Simulation summary

Task: estimate the MACE-MPA-0 (machine-learned potential) result for Na₂SiS₃ (space group #36).
Answer: VRH shear modulus G 12.52 GPa, Young's modulus (Voigt–Reuss–Hill average) 32.97 GPa, νH 0.317, longitudinal sound velocity vl (polycrystalline) 4.929 km s⁻¹, S-wave velocity of the polycrystalline material 2.553 km s⁻¹ and Debye temperature from elastic wave velocities 292.8 K

Task: estimate the PET-OMat-S (machine-learned potential) result for W₆Ti₃Hf₅ (space group #6).
Answer: VRH shear modulus G 36.20 GPa, Young's modulus (Voigt–Reuss–Hill average) 100.6 GPa, νH 0.389, longitudinal sound velocity vl (polycrystalline) 3.761 km s⁻¹, S-wave velocity of the polycrystalline material 1.601 km s⁻¹ and Debye temperature from elastic wave velocities 205.7 K

Task: estimate the PET-OMat-S (machine-learned potential) result for SnZnMg (space group #216).
Answer: VRH shear modulus G 13.85 GPa, Young's modulus (Voigt–Reuss–Hill average) 37.37 GPa, second-order elastic constant C11 51.78 GPa, second-order elastic constant C12 35.84 GPa, second-order elastic constant C44 20.06 GPa and νH 0.349

Task: estimate the r2SCAN result for Ba₃SiO (space group #221).
Answer: VRH shear modulus G 27.53 GPa, Young's modulus (Voigt–Reuss–Hill average) 68.14 GPa, second-order elastic constant C11 84.81 GPa, second-order elastic constant C12 22.49 GPa, second-order elastic constant C44 25.35 GPa and νH 0.237

Q: What does PET-OMat-S (machine-learned potential) give for K₂MgSiTeSe₃ (space group #8)?
A: The VRH shear modulus G is 10.06 GPa, the Young's modulus (Voigt–Reuss–Hill average) is 25.62 GPa, the νH is 0.273, the longitudinal sound velocity vl (polycrystalline) is 3.050 km s⁻¹, the S-wave velocity of the polycrystalline material is 1.704 km s⁻¹ and the Debye temperature from elastic wave velocities is 182.5 K.

Q: What does PET-MAD-S 1.6 (machine-learned potential) give for In4PAsBiSb (space group Pm)?
A: The VRH shear modulus G is 21.06 GPa, the Young's modulus (Voigt–Reuss–Hill average) is 54.95 GPa, the νH is 0.305, the longitudinal sound velocity vl (polycrystalline) is 3.567 km s⁻¹, the S-wave velocity of the polycrystalline material is 1.891 km s⁻¹ and the Debye temperature from elastic wave velocities is 199.1 K.

Task: estimate the MACE-MPA-0+D3(BJ) (machine-learned potential) result for Mg₂AsPS₆ (space group #146).
Answer: VRH shear modulus G 18.04 GPa, Young's modulus (Voigt–Reuss–Hill average) 45.31 GPa, second-order elastic constant C11 105.6 GPa, second-order elastic constant C12 30.46 GPa, second-order elastic constant C13 6.99 GPa and second-order elastic constant C33 32.21 GPa

Q: What does PBEsol give for Ti₂MgHfAs₂ (space group #107)?
A: The VRH shear modulus G is 43.21 GPa, the Young's modulus (Voigt–Reuss–Hill average) is 115.2 GPa, the second-order elastic constant C11 is 130.6 GPa, the second-order elastic constant C12 is 96.11 GPa, the second-order elastic constant C13 is 99.36 GPa and the second-order elastic constant C33 is 211.8 GPa.

Task: estimate the PET-MAD-S 1.6 (machine-learned potential) result for In6P3As2Sb (space group P3m1).
Answer: VRH shear modulus G 26.17 GPa, Young's modulus (Voigt–Reuss–Hill average) 68.20 GPa, second-order elastic constant C11 93.66 GPa, second-order elastic constant C12 42.53 GPa, second-order elastic constant C13 33.15 GPa and second-order elastic constant C33 114.4 GPa

Q: What does PBEsol give for Ga₃InP₃Sb (space group #156)?
A: The VRH shear modulus G is 35.90 GPa, the Young's modulus (Voigt–Reuss–Hill average) is 91.34 GPa, the second-order elastic constant C11 is 115.8 GPa, the second-order elastic constant C12 is 48.34 GPa, the second-order elastic constant C13 is 31.80 GPa and the second-order elastic constant C33 is 146.6 GPa.

Task: estimate the PET-OMat-S (machine-learned potential) result for PtK₂S₂ (space group #36).
Answer: VRH shear modulus G 13.57 GPa, Young's modulus (Voigt–Reuss–Hill average) 35.90 GPa, νH 0.323, longitudinal sound velocity vl (polycrystalline) 3.446 km s⁻¹, S-wave velocity of the polycrystalline material 1.762 km s⁻¹ and Debye temperature from elastic wave velocities 199.3 K

Q: What does MACE-MPA-0 (machine-learned potential) give for lanthanum pyrosilicate (space group #12)?
A: The VRH shear modulus G is 28.56 GPa, the Young's modulus (Voigt–Reuss–Hill average) is 78.99 GPa, the νH is 0.383, the longitudinal sound velocity vl (polycrystalline) is 5.782 km s⁻¹, the S-wave velocity of the polycrystalline material is 2.520 km s⁻¹ and the Debye temperature from elastic wave velocities is 343.8 K.

Q: What does PET-OMAD-S (machine-learned potential) give for Cu₂GeS₂Te (space group #44)?
A: The VRH shear modulus G is 29.54 GPa, the Young's modulus (Voigt–Reuss–Hill average) is 77.84 GPa, the νH is 0.318, the longitudinal sound velocity vl (polycrystalline) is 4.554 km s⁻¹, the S-wave velocity of the polycrystalline material is 2.354 km s⁻¹ and the Debye temperature from elastic wave velocities is 287.5 K.

Q: What does PET-OMat-S (machine-learned potential) give for Tm3PbGe (space group Pm-3m)?
A: The VRH shear modulus G is 29.34 GPa, the Young's modulus (Voigt–Reuss–Hill average) is 74.43 GPa, the second-order elastic constant C11 is 147.3 GPa, the second-order elastic constant C12 is 6.69 GPa, the second-order elastic constant C44 is 14.83 GPa and the νH is 0.268.

Task: estimate the SevenNet-0 (machine-learned potential) result for Ti₃VC₂N₂ (space group #123).
Answer: VRH shear modulus G 146.6 GPa, Young's modulus (Voigt–Reuss–Hill average) 377.9 GPa, second-order elastic constant C11 569.7 GPa, second-order elastic constant C12 176.4 GPa, second-order elastic constant C13 163.8 GPa and second-order elastic constant C33 543.4 GPa

Task: estimate the PET-OMat-S (machine-learned potential) result for Ga₂Al₂Co₂Mn (space group #99) (1:1 superlattice).
Answer: VRH shear modulus G 70.32 GPa, Young's modulus (Voigt–Reuss–Hill average) 179.7 GPa, largest normal-mode wavenumber at the simulation cell's Brillouin-zone center 377.7 1/cm, νH 0.278, longitudinal sound velocity vl (polycrystalline) 5.941 km s⁻¹ and S-wave velocity of the polycrystalline material 3.297 km s⁻¹